When brucite (MDH) is calculated with r²SCAN (remark: the highest of several in any direction), the LO(Γ) frequency is 3857 1/cm.